Simulation summary

Mg3IrAu2 in P4/mmm by PBEsol -> conventional cell volume 98.04 Å³, number of formula units Z 1, volume per atom 16.34 Å³
AlTa in P$\bar{3}$m1, trigonal by PET-OMAD-S (machine-learned potential) -> conventional cell volume (4 atoms) 67.68 Å³
Cs$_2$H$_6$LiMn in P$\bar{3}$m1, trigonal by r2SCAN+rVV10 -> conventional cell volume (Z = 1) 158.4 Å³
CsCl-type strontia by HSE06 -> conventional cell volume 29.80 Å³, number of atoms in the cell 2, volume per atom 14.90 Å³